Computed values

Se54Te25Si15Ge6 glass
functional: r²SCAN+rVV10
remark: a learned potential made the glass
harmonic lattice specific heat C_V at 500 K: 0.292 J/(g K)
harmonic lattice specific heat C_V at 600 K: 0.294 J/(g K)

SiO2–La2O3–Al2O3 glass (67.5 mol% SiO2, 23.8 mol% La2O3, 8.6 mol% Al2O3)
functional: r²SCAN+rVV10
remark: a learned potential made the glass
harmonic lattice specific heat C_V at 100 K: 0.206 J/(g K)
harmonic lattice specific heat C_V at 150 K: 0.301 J/(g K)
harmonic lattice specific heat C_V at 200 K: 0.376 J/(g K)
harmonic lattice specific heat C_V at 250 K: 0.436 J/(g K)
harmonic lattice specific heat C_V at room temperature: 0.485 J/(g K)
harmonic lattice specific heat C_V at 400 K: 0.554 J/(g K)

Se58Sb35Ag7 glass
functional: r²SCAN+rVV10
remark: a learned potential made the glass
harmonic lattice specific heat C_V at 500 K: 0.257 J/(g K)
harmonic lattice specific heat C_V at 600 K: 0.258 J/(g K)

SiO2-TiO2 glass (molar ratio 89:11)
functional: r²SCAN+rVV10
remark: a learned potential made the glass
harmonic lattice specific heat C_V at 100 K: 0.261 J/(g K)
harmonic lattice specific heat C_V at 150 K: 0.407 J/(g K)
harmonic lattice specific heat C_V at 200 K: 0.530 J/(g K)
harmonic lattice specific heat C_V at 250 K: 0.635 J/(g K)
harmonic lattice specific heat C_V at room temperature: 0.722 J/(g K)
harmonic lattice specific heat C_V at 400 K: 0.856 J/(g K)

non-crystalline Fe39Co31B20Al10
functional: r2SCAN meta-GGA
remark: a learned potential made the glass
harmonic lattice specific heat C_V at 100 K: 0.230 J/(g K)
harmonic lattice specific heat C_V at 150 K: 0.336 J/(g K)
harmonic lattice specific heat C_V at 200 K: 0.403 J/(g K)
harmonic lattice specific heat C_V at 250 K: 0.445 J/(g K)
harmonic lattice specific heat C_V at room temperature: 0.473 J/(g K)
harmonic lattice specific heat C_V at 400 K: 0.506 J/(g K)

amorphous Ge9Ag5Te66S20
functional: r²SCAN+rVV10
remark: a learned potential made the glass
harmonic lattice specific heat C_V at 500 K: 0.239 J/(g K)
harmonic lattice specific heat C_V at 600 K: 0.240 J/(g K)

amorphous Si77La23 oxide
functional: r²SCAN+rVV10
remark: a learned potential made the glass
harmonic lattice specific heat C_V at 100 K: 0.222 J/(g K)
harmonic lattice specific heat C_V at 150 K: 0.330 J/(g K)
harmonic lattice specific heat C_V at 200 K: 0.417 J/(g K)
harmonic lattice specific heat C_V at 250 K: 0.489 J/(g K)
harmonic lattice specific heat C_V at room temperature: 0.549 J/(g K)
harmonic lattice specific heat C_V at 400 K: 0.637 J/(g K)

non-crystalline Fe68Si16Zr16
functional: r2SCAN meta-GGA
remark: a learned potential made the glass
harmonic lattice specific heat C_V at 500 K: 0.423 J/(g K)
harmonic lattice specific heat C_V at 600 K: 0.427 J/(g K)

amorphous Ge23Si6Se71
functional: r²SCAN+rVV10
remark: a learned potential made the glass
harmonic lattice specific heat C_V at 500 K: 0.326 J/(g K)
harmonic lattice specific heat C_V at 600 K: 0.329 J/(g K)

S57Sb43 glass
functional: r²SCAN+rVV10
remark: a learned potential made the glass
harmonic lattice specific heat C_V at 500 K: 0.344 J/(g K)
harmonic lattice specific heat C_V at 600 K: 0.347 J/(g K)

Si0.55Y0.36Ca0.09O0.64N0.72 glass
functional: r²SCAN+rVV10
remark: a learned potential made the glass
harmonic lattice specific heat C_V at 500 K: 0.688 J/(g K)
harmonic lattice specific heat C_V at 600 K: 0.724 J/(g K)

Al2O3-SrO glass (molar ratio 65.3:34.7)
functional: r²SCAN+rVV10
remark: a learned potential made the glass
harmonic lattice specific heat C_V at 100 K: 0.236 J/(g K)
harmonic lattice specific heat C_V at 150 K: 0.372 J/(g K)
harmonic lattice specific heat C_V at 200 K: 0.486 J/(g K)
harmonic lattice specific heat C_V at 250 K: 0.579 J/(g K)
harmonic lattice specific heat C_V at room temperature: 0.653 J/(g K)
harmonic lattice specific heat C_V at 400 K: 0.754 J/(g K)

TiO2–PbO glass (62 mol% TiO2, 38 mol% PbO)
functional: r²SCAN+rVV10
remark: a learned potential made the glass
harmonic lattice specific heat C_V at 500 K: 0.438 J/(g K)
harmonic lattice specific heat C_V at 600 K: 0.452 J/(g K)

Si0.76La0.24O0.79N0.73 glass
functional: r²SCAN+rVV10
remark: a learned potential made the glass
harmonic lattice specific heat C_V at 500 K: 0.655 J/(g K)
harmonic lattice specific heat C_V at 600 K: 0.694 J/(g K)

Te59Ge41 glass
functional: r²SCAN+rVV10
remark: a learned potential made the glass
harmonic lattice specific heat C_V at 100 K: 0.188 J/(g K)
harmonic lattice specific heat C_V at 150 K: 0.212 J/(g K)
harmonic lattice specific heat C_V at 200 K: 0.222 J/(g K)
harmonic lattice specific heat C_V at 250 K: 0.227 J/(g K)
harmonic lattice specific heat C_V at room temperature: 0.230 J/(g K)
harmonic lattice specific heat C_V at 400 K: 0.233 J/(g K)

AlO0.64N0.57 glass
functional: r²SCAN+rVV10
remark: a learned potential made the glass
harmonic lattice specific heat C_V at 100 K: 0.199 J/(g K)
harmonic lattice specific heat C_V at 150 K: 0.371 J/(g K)
harmonic lattice specific heat C_V at 200 K: 0.530 J/(g K)
harmonic lattice specific heat C_V at 250 K: 0.664 J/(g K)
harmonic lattice specific heat C_V at room temperature: 0.771 J/(g K)
harmonic lattice specific heat C_V at 400 K: 0.918 J/(g K)

Te61Ge20As19 glass
functional: r²SCAN+rVV10
remark: a learned potential made the glass
harmonic lattice specific heat C_V at 500 K: 0.231 J/(g K)
harmonic lattice specific heat C_V at 600 K: 0.232 J/(g K)

Te47Ga27Se21Ge5 glass
functional: r²SCAN+rVV10
remark: a learned potential made the glass
harmonic lattice specific heat C_V at 100 K: 0.188 J/(g K)
harmonic lattice specific heat C_V at 150 K: 0.218 J/(g K)
harmonic lattice specific heat C_V at 200 K: 0.231 J/(g K)
harmonic lattice specific heat C_V at 250 K: 0.238 J/(g K)
harmonic lattice specific heat C_V at room temperature: 0.242 J/(g K)
harmonic lattice specific heat C_V at 400 K: 0.246 J/(g K)

Ge50S30Si20 glass
functional: r²SCAN+rVV10
remark: a learned potential made the glass
harmonic lattice specific heat C_V at 100 K: 0.249 J/(g K)
harmonic lattice specific heat C_V at 150 K: 0.330 J/(g K)
harmonic lattice specific heat C_V at 200 K: 0.379 J/(g K)
harmonic lattice specific heat C_V at 250 K: 0.409 J/(g K)
harmonic lattice specific heat C_V at room temperature: 0.429 J/(g K)
harmonic lattice specific heat C_V at 400 K: 0.451 J/(g K)

SiO2–La2O3–TiO2–B2O3 glass (67.1 mol% SiO2, 9.2 mol% La2O3, 17.3 mol% TiO2, 6.4 mol% B2O3)
functional: r²SCAN+rVV10
remark: a learned potential made the glass
harmonic lattice specific heat C_V at 500 K: 0.755 J/(g K)
harmonic lattice specific heat C_V at 600 K: 0.799 J/(g K)

Se79Ga13In8 glass
functional: r²SCAN+rVV10
remark: a learned potential made the glass
harmonic lattice specific heat C_V at 500 K: 0.304 J/(g K)
harmonic lattice specific heat C_V at 600 K: 0.306 J/(g K)

SiO2–CaO glass (58 mol% SiO2, 42 mol% CaO)
functional: r²SCAN+rVV10
remark: a learned potential made the glass
harmonic lattice specific heat C_V at 500 K: 0.913 J/(g K)
harmonic lattice specific heat C_V at 600 K: 0.960 J/(g K)

SnO2–In2O3–GeO2 glass (58.8 mol% SnO2, 17.6 mol% In2O3, 23.5 mol% GeO2)
functional: r²SCAN+rVV10
remark: a learned potential made the glass
harmonic lattice specific heat C_V at 500 K: 0.458 J/(g K)
harmonic lattice specific heat C_V at 600 K: 0.474 J/(g K)

Al2O3-HfO2 glass (molar ratio 75.4:24.6)
functional: r²SCAN+rVV10
remark: a learned potential made the glass
harmonic lattice specific heat C_V at 100 K: 0.173 J/(g K)
harmonic lattice specific heat C_V at 150 K: 0.300 J/(g K)
harmonic lattice specific heat C_V at 200 K: 0.413 J/(g K)
harmonic lattice specific heat C_V at 250 K: 0.505 J/(g K)
harmonic lattice specific heat C_V at room temperature: 0.577 J/(g K)
harmonic lattice specific heat C_V at 400 K: 0.677 J/(g K)